Computed values

Q: What does r2SCAN meta-GGA give for HfZrIn2 in P4/mmm?
A: The energy above hull is 1 meV/atom, the cohesive energy is 4.56 eV/atom, the states at Fermi level is 0.56 per eV per atom, the unenhanced Sommerfeld coefficient is 5.28 mJ/(mol K²), the density is 9.58 g/cm³ and the formation energy with spin-orbit coupling is -0.351 eV/atom.

Q: What does r2SCAN meta-GGA give for ScRh6Ir in P4/mmm?
A: The energy above hull is 86 meV/atom, the cohesive energy is 5.78 eV/atom, the states at Fermi level is 0.99 per eV per atom, the unenhanced Sommerfeld coefficient is 18.72 mJ/(mol K²), the density is 12.39 g/cm³ and the formation energy with spin-orbit coupling is -0.310 eV/atom.